DFT results

crystal; space group; theory; result
monoclinic Ba3Pt2Sn4; C2/m, #12; r2SCAN meta-GGA; "mean Bader charge (Ba) 1.25 e; mean Bader charge (Pt) -1.37 e; mean Bader charge (Sn) -0.25 e"
Na3Sc3SnO8; R-3m; r2SCAN meta-GGA; "mean Bader charge (Na) 0.87 e; mean Bader charge (Sc) 2.08 e; mean Bader charge (Sn) 2.47 e; mean Bader charge (O) -1.41 e"
cubic Sc12Cu6Sn; Im-3, #204; r2SCAN meta-GGA; "mean Bader charge (Sc) 1.24 e; mean Bader charge (Cu) -1.90 e; mean Bader charge (Sn) -2.58 e"
tetragonal Ti5Tc4Cu; P4/mmm, #123; r2SCAN meta-GGA; "mean Bader charge (Ti) 1.29 e; mean Bader charge (Tc) -1.34 e; mean Bader charge (Cu) -1.07 e"